Simulation summary

rhombohedral GaRh<sub>4</sub>Si<sub>3</sub> (R3, #146); r2SCAN; spectral reflectance R(λ) at 450 nm: 51 %; spectral reflectance R(λ) at 550 nm: 44 %; spectral reflectance R(λ) at 633 nm: 40 %; spectral reflectance R(λ) at 650 nm: 40 %
CaMgRh4 (F-43m); r2SCAN; spectral reflectance R(λ) at 450 nm: 63 %; spectral reflectance R(λ) at 550 nm: 70 %; spectral reflectance R(λ) at 633 nm: 74 %; spectral reflectance R(λ) at 650 nm: 76 %
tetragonal Ag<sub>2</sub>RuV (P4/nmm, #129); r2SCAN; spectral reflectance R(λ) at 450 nm: 62 %; spectral reflectance R(λ) at 550 nm: 62 %; spectral reflectance R(λ) at 633 nm: 63 %; spectral reflectance R(λ) at 650 nm: 64 %
monoclinic Ga<sub>5</sub>Cu<sub>2</sub>Mg<sub>5</sub> (C2/m, #12); r2SCAN; spectral reflectance R(λ) at 450 nm: 73 %; spectral reflectance R(λ) at 550 nm: 71 %; spectral reflectance R(λ) at 633 nm: 71 %; spectral reflectance R(λ) at 650 nm: 72 %
tetragonal AuCu<sub>3</sub>Sr<sub>2</sub>Ge<sub>4</sub> (P-4m2, #115); r2SCAN; spectral reflectance R(λ) at 450 nm: 27 %; spectral reflectance R(λ) at 550 nm: 57 %; spectral reflectance R(λ) at 633 nm: 66 %; spectral reflectance R(λ) at 650 nm: 68 %
trigonal Cr<sub>4</sub>W<sub>2</sub>V<sub>3</sub> (P-3m1, #164); r2SCAN; spectral reflectance R(λ) at 450 nm: 57 %; spectral reflectance R(λ) at 550 nm: 58 %; spectral reflectance R(λ) at 633 nm: 58 %; spectral reflectance R(λ) at 650 nm: 59 %
tetragonal Sn<sub>4</sub>AuRh (P4/mmm, #123); r2SCAN; spectral reflectance R(λ) at 450 nm: 54 %; spectral reflectance R(λ) at 550 nm: 64 %; spectral reflectance R(λ) at 633 nm: 63 %; spectral reflectance R(λ) at 650 nm: 63 %
Sc3Pd3Al2 (P63/mcm); r2SCAN; spectral reflectance R(λ) at 450 nm: 48 %; spectral reflectance R(λ) at 550 nm: 54 %; spectral reflectance R(λ) at 633 nm: 57 %; spectral reflectance R(λ) at 650 nm: 57 %
cubic Sc<sub>7</sub>Sb (Fm-3m, #225); r2SCAN; spectral reflectance R(λ) at 450 nm: 52 %; spectral reflectance R(λ) at 550 nm: 51 %; spectral reflectance R(λ) at 633 nm: 56 %; spectral reflectance R(λ) at 650 nm: 55 %
tetragonal NiFe<sub>2</sub>V (P4/mmm, #123); r2SCAN; spectral reflectance R(λ) at 450 nm: 61 %; spectral reflectance R(λ) at 550 nm: 64 %; spectral reflectance R(λ) at 633 nm: 64 %; spectral reflectance R(λ) at 650 nm: 63 %
hexagonal Ca<sub>3</sub>Tl<sub>5</sub>Cl<sub>12</sub> (P-62m, #189); r2SCAN+rVV10; spectral reflectance R(λ) at 450 nm: 10 %; spectral reflectance R(λ) at 550 nm: 8 %; spectral reflectance R(λ) at 633 nm: 7 %; spectral reflectance R(λ) at 650 nm: 8 %
hexagonal Fe<sub>3</sub>CaSi<sub>2</sub> (P6<sub>3</sub>/mmc, #194); r2SCAN; spectral reflectance R(λ) at 450 nm: 44 %; spectral reflectance R(λ) at 550 nm: 48 %; spectral reflectance R(λ) at 633 nm: 57 %; spectral reflectance R(λ) at 650 nm: 59 %